With MACE-MPA-0 (machine-learned potential), we obtain for Mn$_5$Co (Cmmm) a unit-cell volume (Z = 2) of 132.4 Å³ and a volume per atom of 11.03 Å³. Calculations on Se$_9$S$_2$ (C2) with DFT-HSE06 yield a unit cell volume of 1512 Å³ and a number of formula units Z of 4. With DFT (LDA), we obtain for TaNbC$_2$ (P-6m2) a volume of the unit cell of 50.93 Å³, a number of formula units Z of 1 and a volume per atom of 12.73 Å³. Calculations on LiMgFeF6 (P312) with r2SCAN+U yield a unit cell volume of 93.24 Å³ and a number of atoms in the cell of 9. With DFT-r2SCAN, we obtain for La$_2$Ni$_3$Zn$_2$ (C2/m) a unit-cell volume (14 atoms) of 255.4 Å³. Calculations on molybdenum(III) oxide (P4/mbm) with r2SCAN+rVV10 yield a unit cell volume (20 atoms) of 265.0 Å³ and a volume per atom of 13.25 Å³. With PET-MAD-S 1.6 (machine-learned potential), we obtain for Ag$_6$BiSbS$_4$Se$_4$ (P1) a volume of the conventional unit cell (Z = 1) of 410.3 Å³ and a volume per atom of 25.64 Å³. With DFT-r2SCAN, we obtain for ZrSnTe4 (P2/m) a conventional cell volume of 204.2 Å³, a number of atoms in the cell of 6 and a volume per atom of 34.04 Å³. With DFT-r2SCAN, we obtain for Li2Bi2ZrO4Se2 (I4/mmm) a unit-cell volume of 342.3 Å³, a number of atoms in the cell of 22 and a volume per atom of 15.56 Å³. Calculations on CdS (P3221) with r2SCAN+rVV10 (remark: doubtful) yield a volume of the conventional unit cell of 120.0 Å³ and a number of formula units Z of 3. Calculations on 4Hb-TaSe2 (P63/mmc) with PBE+D3(BJ) yield a unit cell volume of 249.7 Å³, a number of formula units Z of 4 and a volume per atom of 20.81 Å³. Calculations on Ti$_4$AgAl$_5$ (P4/mmm) with PET-MAD-S 1.6 (machine-learned potential) yield a unit cell volume of 161.1 Å³ and a number of formula units Z of 1.